delta-zirconium dihydride by r2SCAN => unit cell volume 110.1 Å³, number of formula units Z 4
barium pyrovanadate (Ba2V2O7) (No. 15) by LAK => unit cell volume (Z = 4) 724.2 Å³
NbO7PZr (No. 147) by r2SCAN => unit cell volume 364.0 Å³, number of formula units Z 2
NiFe(PO4)2 (R3) by r2SCAN+U => unit cell volume (hexagonal axes) 1277 Å³, number of atoms in the cell 108